Computed values

[r2SCAN] TiTa7 in P4/mmm: volume of the unit cell = 143.7 Å³, number of atoms in the cell = 8, volume per atom = 17.96 Å³
[r2SCAN] Y2Ir3Ge5 in P4/mnc: volume of the unit cell = 701.2 Å³, number of atoms in the cell = 40
[optB88-vdW] InAlSb2 in P3m1: volume of the unit cell = 133.7 Å³, number of atoms in the cell = 4
[AM05] ε-Ti2N in P42/mnm: volume of the unit cell = 72.30 Å³, number of formula units Z = 2